DFT results

Crystal	Symmetry	Case	Method	Seebeck coefficient at 300 K (doping 1e+18 per cm³) [μV/K]	Seebeck coefficient at 300 K (doping 1e+19 per cm³) [μV/K]	Seebeck coefficient at 300 K (doping 1e+20 per cm³) [μV/K]	Seebeck coefficient at 300 K (doping 1e+21 per cm³) [μV/K]
Ca3Al2Si2	Immm	electrons as charge carriers	HSE06+SOC	0	0	0	2